{"formula": "CaZnGe2O6", "sg": "C2/c", "case": "at 600 K", "xc": "DFT-r2SCAN", "cubic-to-harmonic force ratio in percent at classical thermal displacements": 22, "percentage contribution of four-phonon processes to the scattering of heat-carrying phonons": 14, "Wigner coherence term as a percentage of total κL": 21}
{"formula": "YCI", "sg": "C2/m", "xc": "r²SCAN+rVV10", "wavelength at the reflectance minimum [nm]": 510, "reflectance at the dip minimum [%]": 16}
{"formula": "Pd2Si contact on Ga2AsP(110)", "xc": "DFT-r2SCAN", "interfacial energy [J m-2]": 1.07}
{"formula": "CaGa3", "sg": "Pm-3m", "xc": "DFT-PBEsol", "lowest q = 0 optical phonon frequency ν_opt (minus sign if imaginary) [1/cm]": 74.94}
{"formula": "Ba3Al2P4", "sg": "C2/c", "xc": "r²SCAN+rVV10", "E_form [eV/atom]": -1.18}
{"formula": "CoPd", "sg": "Pmma", "xc": "r²SCAN + spin-orbit coupling", "orbital moment μL of Co for spins parallel to the c axis [μB]": 0.085, "Co orbital magnetic moment (spin quantization axis along b) [μB]": 0.087}
{"formula": "thortveitite-type Mn2P2O7", "case": "(010) surface, outermost layer Mn, subsurface 2 O, from the bulk band edges", "xc": "r²SCAN+U", "E_vac − E_CBM [eV]": 1.49}
{"formula": "Ba2MgPt3Ga4", "sg": "P-4m2", "xc": "DFT-r2SCAN", "DOS(EF) [per eV per atom]": 0.62}